| crystal | space group | theory | remark | result |
|---|---|---|---|---|
| trigonal MoWN₂ | #156 | MACE-MPA-0 (machine-learned potential) | - | cell volume 47.36 Å³; number of formula units Z 1 |
| monoclinic SnCd₂Se₃S | #8 | PBEsol | - | cell volume (Z = 2) 392.3 Å³; volume per atom 28.02 Å³ |
| orthorhombic CaGe | #63 | r2SCAN | - | cell volume (8 atoms) 197.0 Å³ |
| rhombohedral Al₂AgNi | #160 | PBE | - | cell volume (hexagonal axes, Z = 3) 180.9 Å³ |
| monoclinic Al₂GaPd | #11 | r2SCAN | - | cell volume (8 atoms) 127.7 Å³ |
| cubic Sc₃Te₃Se | #214 | r2SCAN | - | cell volume (Z = 8) 1500 Å³; volume per atom 26.79 Å³ |
| AgTeSe2 | I4/mmm | PBE | - | cell volume (8 atoms) 191.8 Å³ |
| monoclinic Mo₂WTe₂O₁₅ | #9 | r2SCAN | - | cell volume (80 atoms) 980.0 Å³; volume per atom 12.25 Å³ |
| tetragonal Ru₂USi₂ | #139 | HISS | not the ground state | cell volume 162.6 Å³; number of formula units Z 2 |
| α-calcium | - | PBEsol | - | cell volume 162.3 Å³; number of atoms in the cell 4 |
| monoclinic Ta₃TiC | #11 | r2SCAN | - | cell volume 603.6 Å³; number of formula units Z 8 |
| tetragonal NbTiO₄ | #119 | CHGNet 0.3.0 (machine-learned potential) | - | cell volume (12 atoms) 151.6 Å³; volume per atom 12.63 Å³ |
| orthorhombic AlGaBAs₃ | #44 | r2SCAN | - | cell volume 235.4 Å³; number of formula units Z 2 |
| trigonal AlGaInSb₃ | #156 | r2SCAN | - | cell volume 185.6 Å³; number of formula units Z 1; volume per atom 30.93 Å³ |
| CrIr3 | Pm-3m | r2SCAN | - | cell volume 55.12 Å³; number of formula units Z 1 |
| VFe | Pm-3m | r2SCAN | - | cell volume (Z = 1) 25.28 Å³ |
| tetragonal Ni₂CoGe₃ | #123 | r2SCAN | - | cell volume 75.03 Å³; number of atoms in the cell 6; volume per atom 12.50 Å³ |
| Ti2PdAg | P4/mmm | PBEsol | - | cell volume 62.47 Å³; number of atoms in the cell 4 |
| WRu4Ga3 | R-3m | r2SCAN | - | cell volume (hexagonal axes) 332.4 Å³; number of formula units Z 3 |
| orthorhombic ZrSr₂O₄ | #55 | MACE-MPA-0 (machine-learned potential) | - | cell volume (Z = 2) 215.7 Å³; volume per atom 15.41 Å³ |
| monoclinic CsSbSe₂ | #14 | revPBE+D3 | - | cell volume (Z = 4) 562.7 Å³ |
| orthorhombic Ti₂HfGeO₈ | #47 | PBEsol | - | cell volume (Z = 1) 128.6 Å³ |
| rhombohedral N₂OI | #166 | LDA | - | cell volume (hexagonal axes) 359.6 Å³; number of formula units Z 6; volume per atom 14.98 Å³ |
| tetragonal PbHfBa₂O₆ | #123 | r2SCAN | - | cell volume (Z = 1) 151.2 Å³ |
| RbBeVS4 | I-4 | r²SCAN+rVV10 | - | cell volume 330.7 Å³; number of atoms in the cell 14 |
| rhombohedral Sn₄GeTe₅ | #166 | MACE-MPA-0 (machine-learned potential) | - | cell volume (hexagonal axes) 945.3 Å³; number of formula units Z 3; volume per atom 31.51 Å³ |
| cubic CuNi₄Sc | #216 | mBEEF | - | cell volume (Z = 4) 293.2 Å³ |
| trigonal Ni₂NBr | #156 | PET-OMat-S (machine-learned potential) | - | cell volume 57.74 Å³; number of atoms in the cell 4; volume per atom 14.43 Å³ |
| tetragonal MgSrO₂ | #129 | HSE06 | - | cell volume (8 atoms) 109.5 Å³ |
| hexagonal Tc₃CsTe₃ | #176 | PBEsol | - | cell volume (Z = 2) 387.9 Å³ |
| trigonal AlGa₂P₃ | #156 | PET-MAD-S 1.6 (machine-learned potential) | - | cell volume 122.0 Å³; number of formula units Z 1 |
| cesium silver antimony chloride double perovskite | - | PBEsol | - | cell volume 1182 Å³; number of atoms in the cell 40 |